DFT results

La4GeAsTe2 (No. 10) | r2SCAN+rVV10 | elastic modulus c11: 109 GPa | elastic modulus c12: 32.5 GPa | elastic modulus c13: 46.2 GPa | elastic modulus c22: 109 GPa | elastic modulus c23: 46.2 GPa | elastic modulus c33: 93.2 GPa
(101) VMo4Ge3 surface (No. 140), 8.7-Å-thick slab | HSE06 | calculated band gap E_g: 0.00 eV
SrNiRhAl5 (No. 44) | r²SCAN | elastic modulus c44: 36.4 GPa | elastic modulus c55: 51.8 GPa | elastic modulus c66: 70.8 GPa
Ag5Te2Se (No. 15) | r2SCAN+rVV10 | heat of formation: 0.00 eV per atom
Y2RuZn6 (No. 164), 99Ru Mössbauer parameters | r²SCAN | Ru isomer shift relative to Ru metal: -0.37 mm/s | Ru quadrupole coupling constant: 0.28 mm/s | principal EFG component V_zz at the Ru site: 3.61 ×10²¹ V/m² | EFG asymmetry (Ru): 0.00
MoO(PO4) (P4/n), (001) surface, ending in O over Mo and 4 O, from the bulk band edges | HSE06 | valence band maximum below the vacuum level: 7.52 eV
AcPdP (No. 187) | r²SCAN | NN Pd–P separation: 2.51 Å | NN Ac–Pd separation: 3.27 Å
Hf6RhBi2 (No. 189) | r²SCAN | number of electrons in occupied 5d states per Hf atom: 3.1 | DOS-weighted average of E − E_F over occupied Hf 5d states: -1.96 eV | number of electrons in occupied 4d states per Rh atom: 8.2 | DOS-weighted average of E − E_F over occupied Rh 4d states: -3.45 eV | number of electrons in occupied 6s states per Bi atom: 1.5 | DOS-weighted average of E − E_F over occupied Bi 6s states: -12.09 eV